Computed values

Within r2SCAN meta-GGA, a (110) slab of InLa3O6 (Cmc21, orthorhombic) (top layer O, then La) is found to have an out-of-plane displacement of outer oxygen atoms (positive away from the slab centre) of -0.31 Å.
Within r2SCAN meta-GGA, a (110) slab of iron mononitride (F-43m, cubic) (top layer FeN, then FeN) is found to have an out-of-plane displacement of outer iron atoms (positive away from the slab centre) of -0.17 Å and an out-of-plane displacement of outer nitrogen atoms (positive away from the slab centre) of -0.04 Å.